First-principles data

CdZn5S6 [P-4m2, #115] by DFT-PBEsol -> volume of the conventional unit cell (Z = 1) 240.6 Å³
B2NSb [R3m] by DFT-r2SCAN -> volume of the conventional unit cell (hexagonal axes, Z = 3) 146.5 Å³, volume per atom 12.21 Å³
Ti6MoFe [Pm-3, #200] by MACE-MPA-0 (machine-learned potential) -> volume of the conventional unit cell (8 atoms) 123.3 Å³, volume per atom 15.41 Å³
Lu2SiGeS2 [P-4m2] by r2SCAN+SOC -> volume of the conventional unit cell 115.3 Å³, number of atoms in the cell 6
calcite (CaCO3) by RPBE -> volume of the conventional unit cell (hexagonal axes, Z = 6) 398.4 Å³
RbK2P [Fm-3m, #225] by AFQMC -> volume of the conventional unit cell 502.0 Å³, number of atoms in the cell 16
Mg3PtAl3Si2 [P-62m] by TM -> volume of the conventional unit cell 151.1 Å³, number of atoms in the cell 9, volume per atom 16.78 Å³
Y2Ni4GaGe3 [P-4m2, #115] by PET-OMat-S (machine-learned potential) -> volume of the conventional unit cell 160.4 Å³, number of atoms in the cell 10, volume per atom 16.04 Å³
K2Mg2Si2O7 [P-31m, #162] by DFT-r2SCAN -> volume of the conventional unit cell 147.3 Å³, number of atoms in the cell 13, volume per atom 11.33 Å³
Sc6MnNi [Imm2, #44] by DFT-r2SCAN -> volume of the conventional unit cell 3000 Å³, number of atoms in the cell 144
YSc5Se3S3 [Cm, #8] by PET-OMat-S (machine-learned potential) -> volume of the conventional unit cell 475.9 Å³, number of atoms in the cell 24
GaZr2AsS2 [P-4m2, #115] by DFT-r2SCAN -> volume of the conventional unit cell 106.9 Å³, number of formula units Z 1, volume per atom 17.81 Å³
Bi-II by DFT-r2SCAN -> volume of the conventional unit cell (4 atoms) 135.0 Å³, volume per atom 33.75 Å³
hexagonal PtPb by PBE+D3 -> volume of the conventional unit cell (4 atoms) 88.72 Å³, volume per atom 22.18 Å³
TaW4C5 [P-6m2, #187] by DFT-PBEsol -> volume of the conventional unit cell 105.0 Å³, number of formula units Z 1
ordered Ba0.5Sr0.5Ca2PBi [I4mm, #107] by DFT-r2SCAN -> volume of the conventional unit cell 741.0 Å³, number of atoms in the cell 20, volume per atom 37.05 Å³
CuAsO4 [I4_1md, #109] by MACE-MPA-0+D3(BJ) (machine-learned potential) -> volume of the conventional unit cell 234.1 Å³, number of formula units Z 4
PtFeNi2 [Pmmm, #47] by DFT-PBEsol (remark: not the ground state) -> volume of the conventional unit cell (Z = 1) 47.44 Å³
Ti3WCN [Imm2, #44] by MACE-MPA-0 (machine-learned potential) -> volume of the conventional unit cell 151.9 Å³, number of formula units Z 2
Sc5Co2Sb [I4/mcm, #140] by DFT-r2SCAN -> volume of the conventional unit cell (32 atoms) 646.7 Å³
ordered MgSe0.5S0.5 [P4/mmm, #123] by PET-OMat-S (machine-learned potential) -> volume of the conventional unit cell (4 atoms) 77.53 Å³, volume per atom 19.38 Å³
Ba4Os3O12 [R-3m] by DFT-r2SCAN -> volume of the conventional unit cell (hexagonal axes, 57 atoms) 784.3 Å³
RuCoTiSi6 [Imm2, #44] by DFT-PBE (remark: doubtful) -> volume of the conventional unit cell (Z = 2) 261.3 Å³, volume per atom 14.51 Å³
AsP3O4F4 [P1, #1] by HSE06+D3(BJ) (remark: doubtful: it relaxed to a cell whose proportions differ from the given one's by over 8%) -> volume of the conventional unit cell 193.6 Å³, number of formula units Z 1
Ti3GeO8 [P2/m, #10] by HSEsol -> volume of the conventional unit cell (Z = 1) 118.2 Å³
LuHfTaO6 [P4_2nm, #102] by MACE-MPA-0+D3(BJ) (machine-learned potential) -> volume of the conventional unit cell (Z = 2) 228.1 Å³, volume per atom 12.67 Å³
Ag2GeS3 [Imm2, #44] by PET-OMAD-S (machine-learned potential) -> volume of the conventional unit cell 258.9 Å³, number of formula units Z 2
PdNi2 [P-3m1, #164] by DFT-PBEsol -> volume of the conventional unit cell (3 atoms) 35.99 Å³
TlBi5B10O24 [Pm] by HSE06+D3 -> volume of the conventional unit cell 912.8 Å³, number of atoms in the cell 80
Ca2HfZr3Ir4 [C222, #21] by DFT-PBEsol -> volume of the conventional unit cell 436.4 Å³, number of formula units Z 2, volume per atom 21.82 Å³
CsKNa2Mg4As4 [I4mm] by DFT-r2SCAN -> volume of the conventional unit cell 657.0 Å³, number of formula units Z 2
HfNiPb [F-43m, #216] by PET-OMat-S (machine-learned potential) -> volume of the conventional unit cell 238.6 Å³, number of formula units Z 4